Calculated properties

PBE gives rock-salt ZrN [Fm-3m, No. 225] (biaxially strained by +2.4% in the (001) plane) a ρ_0λ within the basal plane of 7.146 10⁻¹⁶ Ω m², a bulk resistivity × MFP, c direction of 6.626 10⁻¹⁶ Ω m², a strain energy per atom of 22.52 meV/atom and a direction-averaged in-plane stress σ_ip (positive for tension) of 11.82 GPa.
LDA predicts that body-centered cubic W (biaxially strained by -1% in the (111) plane) has a ρ_0λ within the basal plane of 7.150 10⁻¹⁶ Ω m², a bulk resistivity × MFP, c direction of 7.202 10⁻¹⁶ Ω m², a strain energy per atom of 5.259 meV/atom and a direction-averaged in-plane stress σ_ip (positive for tension) of -5.474 GPa.
PBEsol gives hcp Hf [P63/mmc, No. 194] a ρ_0λ within the basal plane of 15.09 10⁻¹⁶ Ω m² and a bulk resistivity × MFP, c direction of 11.28 10⁻¹⁶ Ω m².
r2SCAN+D3(BJ)-ATM gives TaGaN2 [P3m1] a ρ_0λ within the basal plane of 16.59 10⁻¹⁶ Ω m² and a bulk resistivity × MFP, c direction of 9.746 10⁻¹⁶ Ω m².
r2SCAN predicts that CuRh [P-3m1] has a ρ_0λ within the basal plane of 6.236 10⁻¹⁶ Ω m² and a bulk resistivity × MFP, c direction of 7.998 10⁻¹⁶ Ω m².
PBEsol predicts that TaWN2 [P-6m2, No. 187] has a ρ_0λ within the basal plane of 8.396 10⁻¹⁶ Ω m² and a bulk resistivity × MFP, c direction of 8.389 10⁻¹⁶ Ω m².
PBEsol predicts that hcp Mg [P63/mmc] (at 4 GPa) has a ρ_0λ within the basal plane of 9.817 10⁻¹⁶ Ω m² and a bulk resistivity × MFP, c direction of 8.976 10⁻¹⁶ Ω m².
r2SCAN gives TaIrCo2 [P4/mmm, No. 123] a ρ_0λ within the basal plane of 12.56 10⁻¹⁶ Ω m² and a bulk resistivity × MFP, c direction of 10.33 10⁻¹⁶ Ω m².
r2SCAN predicts that WSiC2 [P-4m2, No. 115] has a ρ_0λ within the basal plane of 7.161 10⁻¹⁶ Ω m² and a bulk resistivity × MFP, c direction of 8.667 10⁻¹⁶ Ω m².
PBEsol gives Pd [Fm-3m] (-1% biaxial strain in the (001) plane) a ρ_0λ within the basal plane of 3.978 10⁻¹⁶ Ω m², a bulk resistivity × MFP, c direction of 3.991 10⁻¹⁶ Ω m², a strain energy per atom of 1.557 meV/atom and a direction-averaged in-plane stress σ_ip (positive for tension) of -1.702 GPa.
PBEsol gives Y2C [R-3m, No. 166] (biaxially strained by -1% in the (0001) plane) a ρ_0λ within the basal plane of 14.11 10⁻¹⁶ Ω m², a bulk resistivity × MFP, c direction of 32.96 10⁻¹⁶ Ω m², a strain energy per atom of 2.583 meV/atom and a direction-averaged in-plane stress σ_ip (positive for tension) of -1.943 GPa.
optB88-vdW predicts that gamma-TiAl (biaxially strained by +3% in the (001) plane) has a ρ_0λ within the basal plane of 8.296 10⁻¹⁶ Ω m², a bulk resistivity × MFP, c direction of 11.60 10⁻¹⁶ Ω m² and a direction-averaged in-plane stress σ_ip (positive for tension) of 4.278 GPa.
PBE predicts that RuMo [R-3m, No. 166] has a ρ_0λ within the basal plane of 4.228 10⁻¹⁶ Ω m² and a bulk resistivity × MFP, c direction of 6.332 10⁻¹⁶ Ω m².
PBEsol predicts that HfRh3 [Pm-3m, No. 221] (biaxially strained by -1.2% in the (001) plane) has a ρ_0λ within the basal plane of 7.093 10⁻¹⁶ Ω m², a bulk resistivity × MFP, c direction of 7.555 10⁻¹⁶ Ω m², a strain energy per atom of 4.915 meV/atom and a direction-averaged in-plane stress σ_ip (positive for tension) of -4.566 GPa.
r2SCAN gives AlB2-type YSi2 a ρ_0λ within the basal plane of 6.697 10⁻¹⁶ Ω m² and a bulk resistivity × MFP, c direction of 12.97 10⁻¹⁶ Ω m².
r2SCAN predicts that B2 YZn [Pm-3m, No. 221] (biaxially strained by -2% in the (001) plane) has a ρ_0λ within the basal plane of 12.35 10⁻¹⁶ Ω m², a bulk resistivity × MFP, c direction of 10.30 10⁻¹⁶ Ω m², a strain energy per atom of 5.870 meV/atom and a direction-averaged in-plane stress σ_ip (positive for tension) of -2.049 GPa.
r2SCAN gives L10 NiZn a ρ_0λ within the basal plane of 13.81 10⁻¹⁶ Ω m² and a bulk resistivity × MFP, c direction of 6.343 10⁻¹⁶ Ω m².
r2SCAN predicts that TiRuAgAl [I-4m2, No. 119] has a ρ_0λ within the basal plane of 9.721 10⁻¹⁶ Ω m² and a bulk resistivity × MFP, c direction of 18.25 10⁻¹⁶ Ω m².
r2SCAN gives TiTaC2 [R-3m] a ρ_0λ within the basal plane of 9.689 10⁻¹⁶ Ω m² and a bulk resistivity × MFP, c direction of 9.206 10⁻¹⁶ Ω m².
PBEsol predicts that TiAg [P4/nmm] has a ρ_0λ within the basal plane of 11.29 10⁻¹⁶ Ω m² and a bulk resistivity × MFP, c direction of 19.12 10⁻¹⁶ Ω m².
PBEsol gives AlB2-type MgB2 [P6/mmm, No. 191] (under an applied pressure of 20 GPa) a ρ_0λ within the basal plane of 7.856 10⁻¹⁶ Ω m² and a bulk resistivity × MFP, c direction of 8.853 10⁻¹⁶ Ω m².
PBEsol predicts that fluorite-type LaH2 [Fm-3m, No. 225] (biaxially strained by +2% in the (001) plane) has a ρ_0λ within the basal plane of 17.49 10⁻¹⁶ Ω m², a bulk resistivity × MFP, c direction of 15.97 10⁻¹⁶ Ω m², a strain energy per atom of 2.764 meV/atom and a direction-averaged in-plane stress σ_ip (positive for tension) of 1.578 GPa.
PBEsol predicts that fluorite-type PtSn2 [Fm-3m, No. 225] (uniaxial [111] strain of +3%, laterally clamped) has a ρ_0λ within the basal plane of 13.97 10⁻¹⁶ Ω m², a bulk resistivity × MFP, c direction of 13.09 10⁻¹⁶ Ω m², a strain energy per atom of 8.938 meV/atom and a uniaxial stress σ (positive in tension) of 4.118 GPa.
PBEsol predicts that SrMgSi [P-6m2, No. 187] (fixed SrAlSi cell) has a ρ_0λ within the basal plane of 31.24 10⁻¹⁶ Ω m² and a bulk resistivity × MFP, c direction of 54.83 10⁻¹⁶ Ω m².